formula  space group  method  remark  magnetic moment per formula unit [μB]
cubic Na3CoF6  Fm-3m, no. 225  DFT-PBEsol  another spin order may be lower  4.0
tetragonal Mn6SnGe  P4/mmm, no. 123  DFT-PBE  not the ground state  12.80